formula & space group & system & experiment & method & remark & result \\
\hline
amorphous Ta51Cu27N22 & - & - & - & r2SCAN & a learned potential made the glass & density 13.5 g/cc \\
Li2Ca2Ta3O10 & I4/mmm & - & - & r2SCAN & - & ΔEf -3.04 eV per atom \\
Sr2Cu2SeSF2 & P4mm & - & - & r2SCAN shifted to the HSE06 gap & - & ordinary refractive index at 589 nm 2.43; refractive index at 589 nm for light polarized along c 2.26 \\
Au4InBiSb2 & I4/mmm & - & - & HSE06 & - & computed bandgap energy 0.00 eV \\
RbK(OH)Br & P21/m & - & - & r2SCAN+rVV10 & - & minimum oxygen–hydrogen bond distance d_min 0.97 Å; minimum potassium–oxygen bond distance d_min 2.55 Å; minimum rubidium–oxygen bond distance d_min 2.86 Å; minimum hydrogen–bromine bond distance d_min 3.05 Å \\
CoB & I4_1/amd & - & - & r2SCAN & - & unscreened free-carrier plasma energy ħω_p 3.16 eV; smallest principal value of unscreened ħω_p 2.17 eV; absorptance averaged over the solar spectrum in the opaque limit 44 %; T_lum (film thickness 10 nm) 18 %; hyperbolic bandwidth 0.00 eV; absorptive part ε2 of the interband dielectric function averaged from 800 to 2500 nm 30 \\
hcp Ag & P6_3/mmc & - & Ag (Fm-3m): plasma energy = 9.1 eV (Drude, interband term separate) & r2SCAN & - & unscreened free-carrier plasma energy ħω_p 9.25 eV; lowest plasmon frequency 3.30 eV; interband absorption edge 1.47 eV; transparency window width above the plasmon energy 0.00 eV; −ε′/ε″ (633 nm) 5.7; absorptance averaged over the solar spectrum in the opaque limit 9 % \\
Ba2SiSe4 & P21/m & Se on Si's site & - & r2SCAN+rVV10 with HSE06 band edges & further charges may be stable & charge-state transition level (+1/+2) referenced to the VBM 0.42 eV; charge-state transition level (+1/+2) under the CBM 2.83 eV; charge-state transition level (0/+1) referenced to the VBM 0.44 eV; charge-state transition level (0/+1) under the CBM 2.81 eV; charge-state transition level (−2/0) referenced to the VBM 1.68 eV; charge-state transition level (−2/0) under the CBM 1.57 eV \\
MnS2O6F2 & P-3 & - & - & r2SCAN+U+rVV10 & - & computed bandgap energy 5.17 eV \\
BaCaMgTe3 & Cmcm & - & - & r2SCAN + SOC & - & Sa (undoped, 900 K) -533 μV/K; thermopower S (undoped, b direction, 900 K) -448 μV/K \\
Ba3PtSe2 & Immm & - & - & r2SCAN+rVV10 & - & K0 41 GPa \\
Y2ScAlS6 & R3 & - & - & r2SCAN & - & electron band mass 1.30 m_0 \\